DFT (PBE) run on TaBiSb2O10 (Pm, #6) finished: volume of the unit cell = 209.5 Å³, number of atoms in the cell = 14
r2SCAN+U run on Rb2Li2PuO4 (C2/m, #12) finished: volume of the unit cell = 272.3 Å³, number of atoms in the cell = 18, volume per atom = 15.13 Å³
rev-vdW-DF2 run on BiSbTe4 (P-6m2) finished: volume of the unit cell = 205.4 Å³, number of formula units Z = 1
MACE-MPA-0+D3(BJ) (machine-learned potential) run on Hf2ZrPd4As4 (I-42m) finished: volume of the unit cell (Z = 2) = 394.8 Å³
r2SCAN meta-GGA run on Y2RuO6 (P212121) finished: volume of the unit cell (36 atoms) = 461.2 Å³
r2SCAN+D4 run on (H3O)Cl3 (R3m, #160) finished: volume of the unit cell (hexagonal axes) = 464.9 Å³, number of formula units Z = 3
HSE06 hybrid DFT run on B19 MoIr (Pmma) finished: volume of the unit cell (Z = 2) = 57.95 Å³, volume per atom = 14.49 Å³
HSE06+D3 run on CBrN (Imm2, #44) finished: volume of the unit cell (Z = 2) = 154.3 Å³, volume per atom = 25.72 Å³
DFT (PBE) run on La4HfTi3O14 (R-3m, #166) finished: volume of the unit cell (hexagonal axes, 66 atoms) = 887.0 Å³, volume per atom = 13.44 Å³
PBE+D4 run on CuBiCl4 (C2/m) finished: volume of the unit cell (Z = 2) = 306.1 Å³
PBE+U run on K2LiMn3F12 (C2/m, #12) finished: volume of the unit cell (Z = 2) = 558.4 Å³, volume per atom = 15.51 Å³
r2SCAN+D3(BJ) run on Fr2KBr3 (P-3m1, #164) finished: volume of the unit cell = 270.1 Å³, number of atoms in the cell = 6, volume per atom = 45.02 Å³
DFT (PBEsol) run on In3GaPAs3 (Cm, #8) finished: volume of the unit cell (16 atoms) = 416.7 Å³
PBE0 run on KRbH2F4 (I422, #97) finished: volume of the unit cell = 239.1 Å³, number of formula units Z = 2, volume per atom = 14.95 Å³
r2SCAN+rVV10 run on Rb4CuCl5 (C2/m, #12) finished: volume of the unit cell (20 atoms) = 685.8 Å³
r2SCAN meta-GGA run on TiTaSi (P4/nmm) finished: volume of the unit cell = 99.07 Å³, number of formula units Z = 2